Calculated properties

trigonal LaSc(BH4)6 (No. 163) / r2SCANh / net spin moment: 0.00 μB per atom
rhombohedral SrNi6Al6TiO18 (No. 148) / DFT-HSE06 / V/N: 9.5 A^3/atom
Mg2Ge (P-62m) / PET-MAD-S 1.6 (machine-learned potential) / V/N: 19.7 A^3/atom
tetragonal ordered Mg0.25Cd0.25Zn0.5Te (No. 121), Co-on-Mg substitution, in the growth that favours it most / r2SCAN+rVV10 with HSE06 band edges (remark: further charges may be stable) / formation energy ΔE_f with the Fermi level at the center of the bandgap: 0.36 eV
orthorhombic ordered Mo0.25W0.75 (No. 71), +1% biaxial strain in the (010) plane / PET-OMat-S (machine-learned potential) / wavenumber of the lowest-lying optical phonon at the Brillouin zone centre (negative if imaginary): 116.3 cm^-1
tetragonal VCoNiGa (No. 119) / DFT-r2SCAN / V/N: 12.0 A^3/atom
R3m InGaZnO4(11-20) on Pnnm PtO2(110) / r2SCAN+rVV10 / work of separation: 1.42 J/m² / shortest interatomic distance across the interface: 1.93 Å / interface dipole: -1.68 eV
monoclinic Y2CrNiSi2C (No. 8) / DFT-r2SCAN / net spin moment: 0.21 μB per atom
tetragonal ordered MnCo2Al1.5In1.5 (No. 139) / DFT-PBEsol / elastic modulus C13: 121.5 GPa / elastic modulus C33: 154.0 GPa / elastic modulus C44: 95.30 GPa / largest atomic spin magnetic moment: 2.624 Bohr magnetons / VRH Poisson's ratio: 0.300 / polycrystalline longitudinal sound velocity: 5.385 km/s
In0.0625Ga0.9375N–In0.125Al0.875N heterointerface, (0001) orientation, at the in-plane lattice constant of GaN / HSE06 with spin–orbit coupling / barrier height for electrons going from In0.0625Ga0.9375N to In0.125Al0.875N: 0.835 eV / calculated band gap E_g of In0.0625Ga0.9375N: 2.962 eV / calculated band gap E_g of In0.125Al0.875N: 4.338 eV
(0001)-oriented rhombohedral MnPtF6 surface (No. 148), terminated by a half layer of Mn, with 3 F beneath / r2SCAN+U / shift of the outer Mn atoms toward the vacuum, relative to the slab midplane: -1.87 Å
monoclinic PuBr3 (No. 12) / r2SCAN+rVV10 / magnetization: 0.49 T
tetragonal ordered Rb0.5K0.5Br0.5I0.5 (No. 123), neutral Rb monovacancy, 32-atom cell, from the pure elements / MACE-MPA-0+D3(BJ) (machine-learned potential) / ΔE_f: 3.51 eV
monoclinic Ga4P3N (No. 8) / PET-OMAD-S (machine-learned potential) / bulk modulus: 92 GPa
SiSe2 (010)/PdSe2 (001) heterostructure / r2SCAN+rVV10 with HSE06 band edges / barrier height for holes going from SiSe2 to PdSe2: -1.33 eV
tetragonal Ta2NiIr (No. 139) / DFT-r2SCAN / EFG asymmetry parameter η at the Ta site: 0.00 / electric field gradient (EFG) V_zz at nickel nuclei: -2.38 ×10²¹ V/m² / EFG asymmetry parameter η at the Ni site: 0.00
orthorhombic Y2CoS (No. 63) / DFT-r2SCAN / S quadrupolar coupling constant C_Q (absolute value): 1.44 MHz / highest zero-field quadrupole resonance frequency of the S nuclei: 0.767 MHz
Ba2Rh3IrGe4 (P-4m2) / DFT-r2SCAN / number of 4s electrons per germanium atom in filled states: 1.6 / occupied Ge 4s band centre relative to E_F: -8.99 eV / number of 4p electrons per germanium atom in filled states: 3.0 / occupied Ge 4p band centre relative to E_F: -3.37 eV
MgInVO4 (C2/m) / r2SCAN with spin–orbit coupling / magnetic anisotropy constant K: 0.086 MJ/m³
Na4Al3Si3O12Cl (P-43n) / DFT-r2SCAN (remark: signs depend on the cell's orientation) / piezo coefficient d14: 6.8 pC/N
tetragonal MgSc14Hf (No. 123) / HSEsol / mean density of states in a window of roughly ±0.4 eV centred on E_F: 1.215 states/eV per atom
cubic ordered Ba0.5Ca0.5Pt2 (No. 216) / DFT-r2SCAN / perceptual lightness L*: 83 / CIELAB a* (+ red, − green): -6 / b*: 20 / C*_ab: 20
trigonal CaSn5 (No. 164) / DFT-r2SCAN / theoretical density: 6.50 g/cc / ΔE vs. competing phases: 136 meV per atom / cohesion energy: 3.20 eV atom⁻¹ / total density of states (TDOS) at E_F: 0.35 per eV per atom
tetragonal BaLa2PtO5 (No. 127), N-on-O substitution, site 8k at 0.36 0.86 0.25 / DD-RSH-CAM / donor level (+1/0) above E_v: 1.63 eV / donor level (+1/0) below E_c: 2.96 eV / acceptor level (0/-1) above E_v: 2.08 eV / acceptor level (0/-1) below E_c: 2.50 eV